Simulation summary

Task: estimate the HSE06 result for a neutral In monovacancy (V_In) in Ti2InS (space group R3m) (28-site supercell).
Answer: near-Fermi-level density of states (DOS, window half-width ≈ 0.4 eV) 0.593 states/eV per atom

Task: estimate the r2SCAN result for NbCrPt6 (space group P4/mmm).
Answer: bulk modulus K 248 GPa

Q: What does r2SCAN+SOC give for K2Cd3F8 (space group C2/m)?
A: The magnitude of the valence-band spin splitting is 0.00 meV, the linear-in-k valence-band spin-splitting parameter is 0.00 eV Å, the magnitude of the conduction-band spin splitting is 0.00 meV and the spin-splitting coefficient α for conduction electrons is 0.00 eV Å.

Q: What does r2SCAN give for the (10-11) surface of Y6ZrO12 (space group R-3) (ending in O over O and Y, from the bulk band edges)?
A: The conduction band minimum below the vacuum level is 5.47 eV.

Task: estimate the r2SCAN result for AgSnF6 (space group P-1).
Answer: maximum spin moment within an atomic sphere 0.62 μ_B

Task: estimate the r2SCAN result for TlCrS2 (space group P2_1/m).
Answer: Cr-site μ_spin magnitude (incl. SOC) 2.72 μ_B

In experiments on ZnTe (F-43m), the electron mass is 0.124 m_e (conduction band edge).
Q: What does r2SCAN+rVV10 give for ZnTe (space group P6_422)?
A: The CBM effective mass is 0.19 m_0.

Q: What does r2SCAN+rVV10 with HSE06 band edges give for the Sb self-interstitial (Sb_i) in ScSbSe3 (space group P2_1/m) (growth conditions giving the lowest defect formation energy) (remark: further charges may be stable)?
A: The formation energy (EF = Eg/2) is 2.09 eV.